Computed values

At the r2SCAN level, CsCuF₆Fr₂ (Fm-3m) (on the lattice of Fr2CsAgF6) shows a maximum spin magnetic moment on a single atom of 1.218 μ_B.
According to r2SCAN, DyLi₃Pm₂Se₆ (C2/m) (remark: 4f levels left out) has an energy above the ground-state hull of 2 meV per atom and a mass per unit volume of 5.44 g/cm3.